Simulation summary

Q: What does r²SCAN+rVV10 with HSE06 band edges give for monoclinic yttrium orthosilicate (11-1) with a cubic calcium (100) overlayer (remark: this method failed a lab check: a barrier's change between two metals on one substrate)?
A: The n-type barrier height is 1.17 eV and the p-type barrier height is 5.39 eV.

Q: What does r²SCAN+rVV10 with HSE06 band edges give for orthorhombic SrGd2O4 (001) with a cubic thorium mononitride (100) overlayer (remark: this method failed a lab check: a barrier's change between two metals on one substrate; 4f levels left out)?
A: The n-type barrier height is 0.55 eV and the p-type barrier height is 4.54 eV.